Simulation summary

With PBEsol, we obtain for Ta3Nb7 in C2/m a unit cell volume (20 atoms) of 351.1 Å³.

Calculations on Cs2MnSnS4 in Fddd with r²SCAN+rVV10 yield a unit cell volume of 2052 Å³ and a number of atoms in the cell of 64.

With MACE-MPA-0 (machine-learned potential), we obtain for Zr4Ni4GeSi3 in Pm a unit cell volume of 184.1 Å³ and a number of formula units Z of 1.

Calculations on yttrium orthoborate in P21 with r²SCAN yield a unit cell volume of 105.4 Å³, a number of atoms in the cell of 10 and a volume per atom of 10.54 Å³.